P63/mmc Mg(0001) on R-3c Fe2O3(0001) / r2SCAN+rVV10 / minimum atom–atom distance between film and substrate: 1.96 Å / interfacial dipole: 0.451 eV
TaN(11-20) [P-62m]/ZnSe2(100) [Pa-3] junction / r2SCAN+rVV10 / minimum atom–atom distance between film and substrate: 2.02 Å
FePt(001) [P4/mmm]/Cu2CdSnS4(001) [I-42m] junction / r2SCAN+rVV10 / minimum atom–atom distance between film and substrate: 2.31 Å / interfacial dipole: -0.33 eV
Au(111) [Fm-3m]/SnO2(100) [P42/mnm] junction, fit 3 / r2SCAN+rVV10 / minimum atom–atom distance between film and substrate: 2.28 Å / interfacial dipole: -1.04 eV